First-principles data

a-Al26.7La5.9Si3.5Y3.1O60.7
functional: HSE06
remark: a learned potential made the glass
computed bandgap energy with band tails included: 5.379 eV

FeMg14Y (space group Amm2)
functional: r²SCAN
ρλ figure of merit along the worst transport axis: 32.6 ×10⁻¹⁶ Ω m²
transport spin polarization: 17 %

Ga2NV3 (space group P4132)
functional: r²SCAN
V 3d projected DOS at the Fermi level (states/eV per V atom): 0.81
Ga 4s projected DOS at the Fermi level (states/eV per Ga atom): 0.016
Ga 4p projected DOS at the Fermi level (states/eV per Ga atom): 0.060
N 2p projected DOS at the Fermi level (states/eV per N atom): 0.060

LiP7 (space group I41/acd)
functional: r²SCAN
incompressibility: 22 GPa